Computed values

According to hybrid DFT (HSE06), V<sub>2</sub>CuF<sub>12</sub> (P-1) has a computed E<sub>g</sub> (monolayer) of 3.52 eV.
At the hybrid DFT (HSE06) level, Cu<sub>2</sub>TeCl<sub>6</sub> (R-3) shows a computed E<sub>g</sub> (monolayer) of 2.66 eV.
At the hybrid DFT (HSE06) level, C<sub>6</sub>H<sub>18</sub>FeHgN<sub>4</sub>Sb<sub>2</sub>Se<sub>5</sub> (P-1) shows a computed E<sub>g</sub> (monolayer) of 2.11 eV.
At the hybrid DFT (HSE06) level, PSeS<sub>3</sub> (P2<sub>1</sub>/c) shows a computed E<sub>g</sub> (monolayer) of 2.82 eV.
At the r2SCAN+rVV10 level, Pt<sub>3</sub>Ba<sub>8</sub>As (R-3m) shows a computed E<sub>g</sub> (monolayer) of 0.00 eV.